Computed values

Ba1 Sc1 Te3 (001) in C2/m, #12, 8.1 Å thick layer by HSE -> calculated electronic band gap 0.81 eV